PtSnSe (Pca21) / r2SCAN+rVV10 / unit cell volume (Z = 4) 248.9 Å³
VRe3N2 (#187) / r2SCAN / unit cell volume (6 atoms) 65.94 Å³
Ni2GeSi (#4) / SevenNet-l3i5 (machine-learned potential) / unit cell volume 98.30 Å³ / number of formula units Z 2 / volume per atom 12.29 Å³
nickel(III) oxide hydroxide (#14) / r2SCAN+U / unit cell volume (16 atoms) 118.4 Å³ / volume per atom 7.400 Å³
Mg2CoH5 (P4/nmm) / r2SCAN+rVV10 / unit cell volume 126.4 Å³ / number of formula units Z 2
Cr4ZnSnC2 (#187) / PBEsol / unit cell volume 92.61 Å³ / number of formula units Z 1
Hf5N4 (I4/m) / r2SCAN / unit cell volume (Z = 2) 231.3 Å³
ordered LaIn0.5Ga0.5O3 (#148) / revPBE / unit cell volume (hexagonal axes, 30 atoms) 412.2 Å³ / volume per atom 13.74 Å³
TiMoInC (#186) / r2SCAN / unit cell volume 117.1 Å³ / number of formula units Z 2
trigonal Te (P3121) / MACE-MPA-0 (machine-learned potential) (remark: doubtful: it relaxed to a cell whose proportions differ from the given one's by over 8%) / unit cell volume 97.85 Å³ / number of atoms in the cell 3 / volume per atom 32.62 Å³
NbTiSi (#139) / PBEsol / unit cell volume 185.0 Å³ / number of formula units Z 4
NbW3C4 (#221) / PBEsol / unit cell volume 83.40 Å³ / number of formula units Z 1